First-principles data

| Formula | Space group | Method | Calculated single-spin-channel band gap [eV] |
|---|---|---|---|
| Mn3Fe(PO4)6 | R3 | DFT-HSE06 | 3.23 |
| Cd2 F7 K2 | Cmmm | DFT-HSE06 | 6.64 |
| Co1 O6 Pt2 | P-31m | DFT-HSE06 | 3.25 |
| F9 Hg2 K3 Na1 | P-3m1 | DFT-HSE06 | 4.37 |
| Co2 Mn1 S4 | Imma | DFT-HSE06 | 1.28 |
| Pd2IrO6 | Pnnm | DFT-HSE06 | 0.89 |
| Ba2GaF8 | P-1 | DFT-HSE06 | 9.15 |
| Cu1 Ni3 S8 Sn2 | Imm2 | DFT-HSE06 | 1.41 |